First-principles data

Crystal & Space group & Case & Theory & Remark & Result & experimental value \\
\hline
BaHo2CuO5 & Pnma & - & GGA-PBE & in its own antiferromagnetic order; 4f moments left out & magnetic moment 0.00 Bohr magnetons per atom & - \\
ZrPdSn & F-43m & - & r²SCAN & - & calculated bandgap energy 0.56 eV & - \\
a-Si29.3Zr4O66.7 & - & - & r2SCAN+rVV10 & a learned potential made the glass & density d 2.44 g/cm^3 & - \\
tetragonal BaAu3Ga4 & P4/mmm, tetragonal & - & r²SCAN & - & magnitude of e²qQ/h at the Ga site 14.8 MHz; highest Ga NQR frequency 8.09 MHz & - \\
tetragonal SmAg2Si2 (001) surface & I4/mmm, tetragonal & terminated by a half-occupied layer of Ag, with Si beneath & r²SCAN & - & surface energy per unit area 1.30 J/m^2 & - \\
Nb3Ga2 on H-terminated diamond(001) & - & - & r2SCAN with HSE06 band edges & this method failed its lab check & Schottky barrier to the conduction band 4.90 eV; Schottky barrier to the valence band 0.40 eV & - \\
monoclinic Ba2CaMnSe4 & P21/m, monoclinic & - & r²SCAN & - & largest atomic magnetic moment 4.20 μ_B; magnetic polarization J 0.00 T; energy of the lowest non-ferromagnetic order relative to the ferromagnetic state -41 meV per magnetic atom & - \\
trigonal BaAl2Ti2O8 & P-3, trigonal & at a temperature of 300 K & r²SCAN & - & κL,a 4.3 W/m·K; phonon thermal conductivity along b 4.3 W/m·K; c-axis lattice thermal conductivity 2.4 W/m·K & - \\
hexagonal Y6FeSb2 & P-62m, hexagonal & - & r²SCAN & - & B0 61 GPa & - \\
rhombohedral cadmium sulphide (CdS) & R3m, rhombohedral & (11-20) surface, 4.1 Å thick film & N12-SX & - & calculated lowest direct bandgap 3.353 eV & bulk CdS (P63mc): band gap 2.4 eV (bulk) \\
orthorhombic CoNi3Si8 & Cmmm, orthorhombic & (010) in-plane biaxial strain of +2.25% & GGA-PBEsol & - & near-Fermi-level density of states (DOS, window half-width ≈ 0.4 eV) 0.211 states/eV per atom; E_strain 7.472 meV/atom; average in-plane stress (σxx + σyy)/2 (tensile > 0) 4.083 GPa & - \\
orthorhombic Y3GaSe2 & Immm, orthorhombic & - & OFR2 & - & near-Fermi-level density of states (DOS, window half-width ≈ 0.2 eV) 0.225 states/eV per atom & - \\
rhombohedral germanium telluride & - & (10-10) in-plane biaxial strain of -1.6% & r2SCAN0 & - & calculated lowest direct bandgap 1.538 eV & - \\
monoclinic Ti2Mo4Sn3C3 & C2/c, monoclinic & - & r²SCAN & - & formation energy -0.28 eV atom⁻¹ & - \\
ferberite (iron tungstate) & - & start: r²SCAN & spin-polarised G0W0@r2SCAN (with r2SCAN+U's spin-orbit coupling added) & - & r2SCAN+G0W0 band gap with SOC 1.11 eV; splitting between majority- and minority-spin CBMs in r²SCAN-based G0W0 with spin-orbit interaction 0.00 eV; onset of unoccupied d states measured from the conduction band bottom (G0W0+SOC, r2SCAN starting point) 0.00 eV & - \\
trigonal AgHgAlF6 & P-31c, trigonal & - & r²SCAN & - & me* in the ab plane 0.54 m_0; electron effective mass me* along the c direction 0.71 m_0 & - \\
orthorhombic UTaO5 & P2221, orthorhombic & - & r2SCAN+U shifted to the HSE06 gap & - & refractive index along the a axis at 589 nm 2.27; RI at 589 nm (along b) 2.12; RI at 589 nm (along c) 2.15 & - \\
tetragonal MoFeIr2 & I4/mmm, tetragonal & - & r2SCAN+SOC & - & spin magnetisation 0.55 T & - \\
cubic Rb2LiUBr6 & Fm-3m, cubic & - & r2SCAN+U & - & magnetic polarization J 0.10 T & - \\
hexagonal YFe3Si2 & P63/mmc, hexagonal & - & r²SCAN & - & interband ε2 at 3 eV 12; interband ε2 at 5 eV 6.9 & - \\
CuC4ONH7Cl & C2/m & - & r2SCAN+rVV10 & - & phonon free energy Fph(50 K) 204 meV/atom; phonon free energy Fph(100 K) 203 meV/atom; phonon free energy Fph(200 K) 195 meV/atom; phonon free energy Fph(298 K) 184 meV/atom; phonon free energy Fph(600 K) 127 meV/atom; phonon free energy Fph(1000 K) 15 meV/atom & - \\
orthorhombic HoAgSe2 & P212121, orthorhombic & - & r²SCAN & - & αe 1.63; electron polaron binding energy 39 meV; polaron mass for electrons 1.3 m_0; valence-band Fröhlich constant 1.31; binding energy of the hole polaron 31 meV; hole polaron effective mass 0.73 m_0 & - \\
tetragonal AgGaSn & P4/nmm, tetragonal & - & r²SCAN & - & plasma energy 7.95 eV; square root of the mean-square Fermi velocity 11.9 ×10⁵ m/s; figure of merit ρ0λ 9.74 ×10⁻¹⁶ Ω m²; minimum unscreened plasma frequency 5.95 eV; largest principal plasma frequency 8.78 eV; product of resistivity and electron mean free path along the most favourable axis 8.19 ×10⁻¹⁶ Ω m² & - \\
Fe4Rh4Ni5 & P-1 & neutral Ni-on-Rh antisite, 26-atom cell & HSE & - & near-Fermi-level density of states (DOS, window half-width ≈ 0.4 eV) 0.310 states/eV per atom; spin polarization near EF -33.90 %; total spin moment ms of the cell 41.93 μ_B; maximum local spin moment 3.526 μ_B & - \\